1. Si3Se4 (Pbam): r2SCAN (remark: doubtful: it relaxed to a cell whose proportions differ from the given one's by over 8%) unit cell volume (Z = 2) 322.2 Å³
2. MgSrOTe (P6₃mc): r2SCAN+D3(BJ)-ATM unit cell volume 195.4 Å³, number of formula units Z 2